First-principles data

Task: estimate the r²SCAN+D4 result for B₂S₂O₉ [C2].
Answer: net magnetic moment per formula unit 0.00 μB

Q: What does DFT-r2SCAN give for TaVC [P3m1]?
A: The total magnetic moment is 0.00 μB/formula unit.

Task: estimate the DFT-r2SCAN result for NiAu6Zn [Fm-3m].
Answer: magnetic moment per formula unit 0.29 μB

Task: estimate the r²SCAN+U result for Ca8Mn5Ti3O23 [Pmm2].
Answer: net magnetic moment per formula unit 17.00 μB

Q: What does DFT-PBEsol give for PbSe2 [I4/mcm]?
A: The net moment is 0.00 μB/formula unit.

Q: What does r²SCAN+U give for LiMn₂F₆ [Pc]?
A: The total magnetic moment per formula unit is 9.0 μB.

Q: What does DFT-r2SCAN give for LaCuOS [P4/nmm]?
A: The total spin moment per formula unit is 0.00 μB.

Task: estimate the PBEsol+SOC result for NiAg [R-3m] (remark: doubtful; another spin order may be lower).
Answer: magnetic moment per formula unit 0.52 μB

Task: estimate the r²SCAN+U result for Mg₂CoTa₂O₈ [C2/c] (remark: the magnetic order is undecided).
Answer: net magnetic moment 3.00 μB/formula unit

Task: estimate the DFT-r2SCAN result for CaMnO₂ [R-3m].
Answer: net moment 0.00 μB/formula unit

Task: estimate the DFT-r2SCAN result for ScTiCu [P4/nmm].
Answer: total magnetic moment 0.28 μB/formula unit

Task: estimate the DFT-r2SCAN result for Zr₂AuZn [Pmmn].
Answer: net moment 1.71 μB per formula unit

Task: estimate the DFT-PBE result for TiNbCo₆ [P4/mmm] (remark: another spin order may be lower).
Answer: total spin moment 4.30 μB per formula unit

Q: What does DFT-r2SCAN give for Sc₃AuN [Pm-3m]?
A: The magnetic moment is 0.74 μB/formula unit.

Q: What does DFT-r2SCAN give for Bi₈Zn₁₆V₇SbO₄₈ [P1]?
A: The total spin moment is 0.00 μB/formula unit.

Task: estimate the DFT-r2SCAN result for Gd₂SnO₅ [Pnma] (remark: the magnetic order is undecided).
Answer: net magnetic moment per formula unit 0.00 μB

Q: What does DFT-r2SCAN give for YCoC₂ [Amm2]?
A: The net moment per formula unit is 0.00 μB.

Task: estimate the DFT-PBEsol result for TiV₂Mn₃ [P4/mmm].
Answer: magnetic moment 0.48 μB/formula unit

Q: What does DFT-r2SCAN give for La₂W₃O₁₂ [Pbcn]?
A: The net magnetic moment per formula unit is 0.00 μB.

Q: What does DFT-r2SCAN give for Sr3MoN4 [R3c]?
A: The total magnetic moment is 0.00 μB per formula unit.

Task: estimate the r²SCAN+rVV10 result for Sc₅As₂Te [Pnma].
Answer: net moment per formula unit 0.00 μB

Q: What does DFT-r2SCAN give for Li₃Sc(BO₃)₂ [P1]?
A: The net magnetic moment per formula unit is 0.00 μB.

Task: estimate the DFT-PBEsol result for CaYFe₂O₅ [P4/mmm] (remark: another spin order may be lower).
Answer: magnetic moment 6.40 μB/formula unit

Task: estimate the DFT-r2SCAN result for CsCl₄ [Pm-3m].
Answer: total magnetic moment per formula unit 0.00 μB

Q: What does DFT-r2SCAN give for CaRe₉Ru₅₀ [Pm]?
A: The net magnetic moment is 0.00 μB/formula unit.

Task: estimate the DFT-r2SCAN result for Sr₂GaSbO₆ [C2/m].
Answer: net magnetic moment 0.00 μB per formula unit

Task: estimate the r²SCAN+rVV10 result for CsNa₃Ga₄Sb₁₆ [P2₁/m].
Answer: magnetic moment 0.00 μB per formula unit

Q: What does DFT-r2SCAN give for Th₃CN₂ [P-3m1]?
A: The total magnetic moment is 0.00 μB per formula unit.

Q: What does DFT-r2SCAN give for Y₂Ti₂Ge₂N [I4/mmm]?
A: The net magnetic moment is 1.32 μB/formula unit.

Q: What does r²SCAN+rVV10 give for SrCaPt₂P₂ [P-3m1]?
A: The magnetic moment is 0.00 μB per formula unit.

Q: What does DFT-r2SCAN give for KOsF6 [R-3] (remark: other calculations of this phase find no net moment)?
A: The net magnetic moment is 3.00 μB/formula unit.

Q: What does DFT-r2SCAN give for MnFe₃ [P4/mmm]?
A: The net magnetic moment is 4.99 μB/formula unit.